Hg6S5Te (R3)
functional: Stillinger-Weber (force field)
unit cell volume (hexagonal axes): 949.0 Å³
number of formula units Z: 3

Tl2SnBr2F4 (C2/m)
functional: r²SCAN+rVV10
unit cell volume: 401.9 Å³
number of atoms in the cell: 18

zinc(II) nitrate (Pa-3)
functional: r²SCAN+rVV10
unit cell volume: 410.4 Å³
number of formula units Z: 4

C16H9MnO6 (P-1)
functional: r²SCAN+rVV10
unit cell volume: 677.8 Å³
number of atoms in the cell: 64

CaCo2AlSi2 (Amm2)
functional: r2SCAN meta-GGA
unit cell volume: 356.6 Å³
number of atoms in the cell: 24
volume per atom: 14.86 Å³

monoclinic double perovskite strontium yttrium niobate
functional: r2SCAN meta-GGA
unit cell volume: 281.8 Å³
number of formula units Z: 2

BeZn4S3Te2 (R3m)
functional: r²SCAN+D3(BJ)-ATM
unit cell volume (hexagonal axes): 652.4 Å³
number of atoms in the cell: 30

Sc2HfRu2 (Cmmm)
functional: r2SCAN meta-GGA
unit cell volume (Z = 2): 195.5 Å³

Sc2ZrRe5 (R-3m)
functional: r2SCAN meta-GGA
unit cell volume (hexagonal axes): 1262 Å³
number of formula units Z: 9

Pb2CuO4 (I4/mmm)
functional: r2SCAN meta-GGA
unit cell volume: 182.4 Å³
number of atoms in the cell: 14

NbRuRhGa (P4mm)
functional: r²SCAN+D3(BJ)
unit cell volume (Z = 1): 57.84 Å³

KRbRuO2Cl4 (I-4m2)
functional: DFT (PBEsol)
unit cell volume (18 atoms): 439.1 Å³